Calculated properties

With r2SCAN, we obtain for Ti2NbPt9 (space group P4/mmm) a total spin moment of 0.00 μB/formula unit. Calculations on Ca₃CoHf₅O₂₈Ti₆Y (space group P1) with r²SCAN+rVV10 yield a total spin moment of 0.00 μB/formula unit. Calculations on Sr2HfSiO6 (space group Fm-3m) with r²SCAN+rVV10 yield a total spin moment of 0.00 μB/formula unit. Calculations on BaF₆Rh (space group Fm3̄m) with r2SCAN yield a total spin moment of 0.00 μB/formula unit. Calculations on BC₄PSi₄ (space group R3m) with r2SCAN yield a total spin moment of 0.00 μB/formula unit. Calculations on L12 Pt3Ni (space group Pm-3m) with BLYP (remark: doubtful; other calculations of this phase find no net moment) yield a total spin moment of 1.29 μB/formula unit. With r²SCAN+SOC, we obtain for Cl₆CrMg (space group R3̄) (remark: another spin order may be lower) a total spin moment of 2.00 μB/formula unit. Calculations on Cl₆Li₂U (space group P3̄1m) with r²SCAN+U yield a total spin moment of 2.00 μB/formula unit. With LDA, we obtain for HoMnO3 (space group P63cm) (remark: in its own antiferromagnetic order; 4f moments left out) a total spin moment of 0.00 μB/formula unit. With r2SCAN, we obtain for Ac₂AgO₂P (space group P6₃/mmc) a total spin moment of 0.00 μB/formula unit. With PBE, we obtain for BaH₃NaPd (space group P6₃/mmc) a total spin moment of 0.00 μB/formula unit. With HSE06, we obtain for Bi3(TeO6)(BO3) (space group P63) a total spin moment of 0.00 μB/formula unit. With HSEsol, we obtain for A15 AlNb₃ (space group Pm3̄n) a total spin moment of 0.00 μB/formula unit. Calculations on Co₃Fe₂Pt₂ (space group I4/mmm) with PBEsol (remark: another spin order may be lower) yield a total spin moment of 11.43 μB/formula unit. Calculations on Ni2CoTaO6 (space group R3) with r²SCAN+rVV10 (remark: another spin order may be lower) yield a total spin moment of 4.0 μB/formula unit. Calculations on Br₄₈Cu₈MoTl₂₃ (space group P1) with r²SCAN+U+rVV10 (remark: the magnetic order is undecided) yield a total spin moment of 3.00 μB/formula unit. With r²SCAN+rVV10, we obtain for MoO₆W (space group Pmn2₁) a total spin moment of 0.00 μB/formula unit. Calculations on Ge3Te4 (space group R-3m) with rev-vdW-DF2 yield a total spin moment of 0.00 μB/formula unit. Calculations on Fe₆Ge₆Hf (space group P6/mmm) with PBE yield a total spin moment of 0.00 μB/formula unit. Calculations on famatinite (Cu₃S₄Sb) with PBEsol yield a total spin moment of 0.00 μB/formula unit. Calculations on BaHgSnS4 (space group Ama2) with PBE yield a total spin moment of 0.00 μB/formula unit. With HSE06, we obtain for Mn₂O₈V₃ (space group P6₃) a total spin moment of 0.00 μB/formula unit. With r²SCAN+U+rVV10, we obtain for CsI₄NiTl (space group P2₁/m) a total spin moment of 0.00 μB/formula unit. With r2SCAN, we obtain for kamiokite (Fe₂Mo₃O₈) (remark: in its own antiferromagnetic order) a total spin moment of 0.00 μB/formula unit. With r2SCAN, we obtain for B₄IrTh (space group I4/mmm) a total spin moment of 0.00 μB/formula unit. With PBE, we obtain for Nb5Rh (space group P63/mmc) a total spin moment of 0.00 μB/formula unit. Calculations on Ga2PSCl (space group Pmn21) with r²SCAN+D4 yield a total spin moment of 0.00 μB/formula unit. With r2SCAN, we obtain for Nb₂PtZr₂ (space group I4/mmm) a total spin moment of 0.00 μB/formula unit. Calculations on Au₃In₃Sr (space group Pmmn) with r²SCAN+rVV10 yield a total spin moment of 0.00 μB/formula unit. With HSE06, we obtain for BiBO3 (space group P21/c) a total spin moment of 0.00 μB/formula unit. With r²SCAN+rVV10, we obtain for GeS₃Sn₂ (space group Pmn2₁) a total spin moment of 0.00 μB/formula unit. Calculations on As₂Th (space group Pnma) with r²SCAN+rVV10 yield a total spin moment of 0.00 μB/formula unit.